Computed values

At the r²SCAN level, Ba2MgReO6 [Fm-3m] shows a conventional cell volume of 528.4 Å³ and a number of formula units Z of 4.
According to r²SCAN, O<sub>3</sub>PbTc [I4/mcm, no. 140] has a conventional cell volume of 252.4 Å³, a number of atoms in the cell of 20 and a volume per atom of 12.62 Å³.
According to GGA-PBEsol, iron diboride [P6/mmm, no. 191] has a conventional cell volume (3 atoms) of 21.16 Å³.
According to r²SCAN, barium thiocyanate [C2/m, no. 12] has a conventional cell volume (28 atoms) of 628.0 Å³.
At the GGA-PBEsol level, GaInTe [P3m1, no. 156] shows a conventional cell volume (Z = 1) of 78.74 Å³.
According to r²SCAN, CaGaP [P4/nmm] has a conventional cell volume (Z = 2) of 140.5 Å³.
According to r²SCAN, Ca<sub>2</sub>Mo<sub>2</sub>O<sub>12</sub>Rb<sub>3</sub>V [Cc, no. 9] has a conventional cell volume (Z = 4) of 1378 Å³.
At the r²SCAN+rVV10 level, Fr3As2Cl9 [Pnma] shows a conventional cell volume (Z = 4) of 1693 Å³.
According to B3LYP, α-iron tetraphosphide has a conventional cell volume (Z = 6) of 453.3 Å³ and a volume per atom of 15.11 Å³.
At the r²SCAN+U+rVV10 level, Fe<sub>12</sub>H<sub>26</sub>O<sub>27</sub>Si [Cm, no. 8] shows a conventional cell volume of 1449 Å³, a number of formula units Z of 2 and a volume per atom of 10.98 Å³.
At the r²SCAN level, AlB<sub>26</sub>C<sub>6</sub>MgN<sub>20</sub>Na [P312, no. 149] shows a conventional cell volume (55 atoms) of 516.5 Å³ and a volume per atom of 9.390 Å³.
At the GGA-PBEsol level, BiLaSSr [R3m, no. 160] shows a conventional cell volume (hexagonal axes, 12 atoms) of 373.5 Å³.
According to BLYP, diamond-cubic germanium [Fd-3m, no. 227] has a conventional cell volume (8 atoms) of 203.7 Å³ and a volume per atom of 25.46 Å³.
At the r²SCAN level, Cu<sub>2</sub>Ir<sub>3</sub>La [P6/mmm, no. 191] shows a conventional cell volume (Z = 1) of 100.2 Å³ and a volume per atom of 16.70 Å³.
According to GGA-PBEsol, As<sub>4</sub>Ga<sub>3</sub>In<sub>2</sub>P [R3m, no. 160] has a conventional cell volume (hexagonal axes) of 728.9 Å³ and a number of formula units Z of 3.
According to r²SCAN+U, LiMnNiO<sub>4</sub> [Imma, no. 74] has a conventional cell volume of 268.0 Å³ and a number of atoms in the cell of 28.
At the r²SCAN level, AsLaNNi [P4/nmm, no. 129] shows a conventional cell volume of 147.3 Å³, a number of formula units Z of 2 and a volume per atom of 18.41 Å³.
At the MACE-MPA-0 (machine-learned potential) level, wurtzite beryllium oxide shows a conventional cell volume of 28.28 Å³, a number of formula units Z of 2 and a volume per atom of 7.070 Å³.
According to r²SCAN+rVV10, BiCu<sub>2</sub>In<sub>5</sub>Ni<sub>2</sub> [P3m1, no. 156] has a conventional cell volume of 189.3 Å³, a number of formula units Z of 1 and a volume per atom of 18.93 Å³.
According to SevenNet-0 (machine-learned potential), Cd<sub>2</sub>N<sub>4</sub>WZn [Pc, no. 7] has a conventional cell volume of 237.0 Å³, a number of atoms in the cell of 16 and a volume per atom of 14.81 Å³.
According to r²SCAN, As<sub>2</sub>Ge<sub>4</sub>NbV<sub>6</sub> [P6/mmm, no. 191] has a conventional cell volume (13 atoms) of 192.5 Å³.
According to SCAN, Ge<sub>2</sub>O<sub>8</sub>TaY [I-4m2, no. 119] has a conventional cell volume of 286.3 Å³ and a number of atoms in the cell of 24.
At the rev-vdW-DF2 level, Nb<sub>2</sub>Re<sub>2</sub>S<sub>5</sub>Te<sub>3</sub> [P3m1, no. 156] shows a conventional cell volume of 244.9 Å³ and a number of atoms in the cell of 12.
At the GGA-PBEsol level, MoSi2-type CuHf<sub>2</sub> shows a conventional cell volume of 108.1 Å³ and a number of atoms in the cell of 6.